Simulation summary

SnPtS4 (space group C2/m); PBE+D3(BJ); conventional cell volume: 245.3 Å³; number of formula units Z: 2
LaMn2GeSi (space group I4mm, tetragonal); r2SCAN; unit-cell volume: 191.2 Å³; number of atoms in the cell: 10
BeCdSn2P4 (space group I-4, tetragonal); PBEsol; cell volume (16 atoms): 354.5 Å³; volume per atom: 22.16 Å³
Cd3ZnS4 (space group P-43m, cubic); PBE; unit cell volume: 196.4 Å³; number of formula units Z: 1
Pb2HgSn2Te5 (space group P4mm, tetragonal); r2SCAN; volume of the unit cell (10 atoms): 317.6 Å³
In3Al2N5 (space group I-4m2, tetragonal); LDA; volume of the conventional unit cell: 258.0 Å³; number of formula units Z: 2
KNa7Pt8As8S16 (space group P1, triclinic); r²SCAN+rVV10; volume of the conventional unit cell: 871.2 Å³; number of atoms in the cell: 40; volume per atom: 21.78 Å³
LaB6 (space group Pm-3m, cubic); PBE; unit cell volume: 71.69 Å³; number of atoms in the cell: 7